DFT results

| formula | symmetry | functional | result |
|---|---|---|---|
| SrSi2 | P4/nmm | DFT-LDA | cell volume V (6 atoms) 133.9 Å³; volume per atom 22.32 Å³ |
| Pb$_4$S$_3$Se | Pm, No. 6 | DFT (PBEsol) | cell volume V 211.8 Å³; number of formula units Z 1; volume per atom 26.47 Å³ |
| MgRh4Zn2Si | P4/mmm | r2SCAN meta-GGA | cell volume V 106.5 Å³; number of atoms in the cell 8 |
| zinc blende lithium fluoride | F$\bar{4}$3m, No. 216 | DFT (PBEsol) | cell volume V (Z = 4) 79.85 Å³ |
| intermetallic HfMn$_2$ | P6$_3$/mmc, No. 194 | r2SCAN meta-GGA | cell volume V 190.1 Å³; number of formula units Z 4 |
| Ra2CuO2I | R-3m | r2SCAN+rVV10 | cell volume V (hexagonal axes) 532.1 Å³; number of formula units Z 3 |
| intermetallic YPdGa | Pnma, No. 62 | r2SCAN meta-GGA | cell volume V (Z = 4) 235.2 Å³; volume per atom 19.60 Å³ |
| SrIrIn | Pnma | OFR2 | cell volume V (Z = 4) 279.9 Å³ |
| h-tungstia | P6/mmm, No. 191 | LDA+U | cell volume V 178.8 Å³; number of atoms in the cell 12 |
| InBAsP | Pmm2, No. 25 | PET-OMat-S (machine-learned potential) | cell volume V 77.22 Å³; number of formula units Z 1 |
| Al$_2$PSb | R3m, No. 160 | DFT-LDA | cell volume V (hexagonal axes) 575.6 Å³; number of formula units Z 6 |
| intermetallic GdPd$_2$Bi | I4/mmm, No. 139 | r2SCAN meta-GGA | cell volume V (8 atoms) 166.1 Å³ |
| Cd$_2$Hg$_3$S$_2$Se$_3$ | Cm, No. 8 | N12 | cell volume V 551.1 Å³; number of atoms in the cell 20; volume per atom 27.56 Å³ |
| tin silicide SnSi$_3$ | P$\bar{6}$m2, No. 187 | mBEEF | cell volume V (8 atoms) 186.2 Å³ |
| PtNiGeSi | P21 | PET-OMat-S (machine-learned potential) | cell volume V (Z = 2) 115.3 Å³; volume per atom 14.42 Å³ |
| PtGaF6 | C2/m | r2SCAN+rVV10 | cell volume V (Z = 2) 200.8 Å³; volume per atom 12.55 Å³ |
| Cd$_4$S$_3$Te | Cmmm, No. 65 | DFT-LDA | cell volume V 331.1 Å³; number of formula units Z 2 |
| Mg$_2$Cd$_2$SnSiO$_8$ | Imm2, No. 44 | SevenNet-0 (machine-learned potential) | cell volume V 339.1 Å³; number of formula units Z 2 |
| Rh$_{10}$SiGe$_5$ | Pm, No. 6 | DFT (PBEsol) | cell volume V (16 atoms) 220.0 Å³ |
| GaBP$_2$ | Cm, No. 8 | GAM | cell volume V (16 atoms) 252.6 Å³ |
| intermetallic V$_6$WOs | P4/mmm, No. 123 | r2SCAN meta-GGA | cell volume V 108.3 Å³; number of atoms in the cell 8; volume per atom 13.54 Å³ |
| Rb$_3$BP$_2$ | C2/c, No. 15 | r2SCAN meta-GGA | cell volume V 782.9 Å³; number of atoms in the cell 24 |
| HgIBr (mercuric bromoiodide) | Pmc2$_1$, No. 26 | r2SCAN+rVV10 | cell volume V (12 atoms) 430.3 Å³ |
| intermetallic Ti$_6$Ru$_6$OsAl | R$\bar{3}$m, No. 166 | r2SCAN meta-GGA | cell volume V (hexagonal axes) 600.2 Å³; number of formula units Z 3 |